Task: estimate the PBE+U result for VF<sub>2</sub>Cl in P4/mmm (remark: another spin order may be lower).
Answer: total spin moment per formula unit 2.0 μB